Simulation summary

Calculations on chalcopyrite zinc silicon arsenide with r²SCAN yield a band edge's slope at 300 K (valence edge at a fixed lattice) of 0.10 meV/K, a band edge's zero point shift (valence edge at a fixed lattice) of 19 meV and a band edge's shift at 300 K (valence edge at a fixed lattice) of 39 meV.
Calculations on CdMg2S3 [Fdd2] with r²SCAN yield a band edge's slope at 300 K (conduction edge at a fixed lattice) of -0.34 meV/K, a band edge's zero point shift (conduction edge at a fixed lattice) of -71 meV and a band edge's shift at 300 K (conduction edge at a fixed lattice) of -145 meV.